DFT results

r2SCAN+U gives triclinic Li5Mn3O8 (P1) a minimum manganese–oxygen bond distance d_min of 1.85 angstrom and a minimum lithium–oxygen bond distance d_min of 1.94 angstrom.
r2SCAN+U predicts that tetragonal Sr2CuAtO6 (I4/m) has a minimum copper–oxygen bond distance d_min of 1.98 angstrom, a minimum astatine–oxygen bond distance d_min of 2.06 angstrom and a minimum strontium–oxygen bond distance d_min of 2.65 angstrom.
r2SCAN+rVV10 predicts that triclinic C16H10ClNO2 (P-1) has a minimum carbon–hydrogen bond distance d_min of 1.08 angstrom, a minimum carbon–oxygen bond distance d_min of 1.21 angstrom, a minimum carbon–nitrogen bond distance d_min of 1.29 angstrom, a shortest C–C distance of 1.37 angstrom and a minimum carbon–chlorine bond distance d_min of 1.73 angstrom.
r2SCAN gives VCrIrSi (F-43m) a minimum chromium–silicon bond distance d_min of 2.53 angstrom, a minimum vanadium–chromium bond distance d_min of 2.53 angstrom and a minimum vanadium–iridium bond distance d_min of 2.53 angstrom.
r2SCAN gives Sr2Ag4Al3 (Fmmm) a shortest Al–Al distance of 2.76 angstrom, a minimum silver–aluminum bond distance d_min of 2.78 angstrom and a minimum strontium–silver bond distance d_min of 3.20 angstrom.
r2SCAN predicts that Li2La2Ti3O10 (I4/mmm) has a minimum titanium–oxygen bond distance d_min of 1.77 angstrom, a minimum lithium–oxygen bond distance d_min of 2.03 angstrom and a minimum lanthanum–oxygen bond distance d_min of 2.53 angstrom.
r2SCAN predicts that rhombohedral Au2SnBi (R-3m) has a minimum gold–tin bond distance d_min of 2.82 angstrom and a minimum gold–bismuth bond distance d_min of 2.96 angstrom.
r2SCAN predicts that orthorhombic MgMnSb (Pnma) has a minimum manganese–antimony bond distance d_min of 2.74 angstrom and a minimum magnesium–antimony bond distance d_min of 2.90 angstrom.
r2SCAN predicts that rhombohedral K2Hf3OF12 (R-3m) has a minimum hafnium–fluorine bond distance d_min of 1.98 angstrom, a minimum hafnium–oxygen bond distance d_min of 2.05 angstrom and a minimum potassium–fluorine bond distance d_min of 2.67 angstrom.
r2SCAN+U predicts that monoclinic Ag2FeTeO6 (P2_1/c) has a minimum tellurium–oxygen bond distance d_min of 1.91 angstrom, a minimum iron–oxygen bond distance d_min of 1.95 angstrom and a minimum silver–oxygen bond distance d_min of 2.27 angstrom.
r2SCAN+rVV10 gives orthorhombic RbEuZnS3 (Cmcm) a minimum zinc–sulfur bond distance d_min of 2.30 angstrom, a minimum europium–sulfur bond distance d_min of 2.78 angstrom and a minimum rubidium–sulfur bond distance d_min of 3.33 angstrom.
r2SCAN predicts that AgCuPtO4 (C2/m) has a minimum copper–oxygen bond distance d_min of 1.89 angstrom, a minimum platinum–oxygen bond distance d_min of 2.02 angstrom and a minimum silver–oxygen bond distance d_min of 2.20 angstrom.
r2SCAN gives tetragonal La4Mg3Co (P4/mmm) a minimum lanthanum–cobalt bond distance d_min of 3.14 angstrom and a minimum lanthanum–magnesium bond distance d_min of 3.44 angstrom.
r2SCAN predicts that orthorhombic Ag2GaS3 (Imm2) has a minimum gallium–sulfur bond distance d_min of 2.26 angstrom and a minimum silver–sulfur bond distance d_min of 2.46 angstrom.
r2SCAN gives Hf3Al3C5 (P63/mmc) a minimum aluminum–carbon bond distance d_min of 1.92 angstrom and a minimum hafnium–carbon bond distance d_min of 2.27 angstrom.
r2SCAN predicts that monoclinic BaRh2(SeO3)4 (P2/c) has a minimum selenium–oxygen bond distance d_min of 1.70 angstrom, a minimum rhodium–oxygen bond distance d_min of 2.02 angstrom and a minimum barium–oxygen bond distance d_min of 2.74 angstrom.